Computed values

In₈BeZn₅PbSe₂₀ (I4̄, No. 82)
functional: r2SCAN+rVV10
unit cell volume (Z = 2): 1835 Å³
volume per atom: 26.21 Å³

1T-HfSe2 (P-3m1)
functional: r2SCAN+rVV10
unit cell volume: 75.59 Å³
number of formula units Z: 1
volume per atom: 25.20 Å³

SrIn8Bi6 (R-3)
functional: r2SCAN+rVV10
unit cell volume (hexagonal axes): 1469 Å³
number of formula units Z: 3
volume per atom: 32.65 Å³

PbSnIn₂Ta₈C₄ (Imm2, No. 44)
functional: r²SCAN
unit cell volume (32 atoms): 504.5 Å³
volume per atom: 15.76 Å³

KAt (Fm3̄m, No. 225)
functional: r²SCAN
unit cell volume: 385.4 Å³
number of formula units Z: 4

AlGa₃O₆ (R3, No. 146)
functional: r²SCAN
unit cell volume (hexagonal axes): 281.4 Å³
number of formula units Z: 3
volume per atom: 9.380 Å³

NaAgCdGeSe4 (I-4)
functional: WC
unit cell volume: 431.0 Å³
number of atoms in the cell: 16

Hg₄Se₃Te (R3m, No. 160)
functional: BEEF-vdW
unit cell volume (hexagonal axes): 804.0 Å³
number of atoms in the cell: 24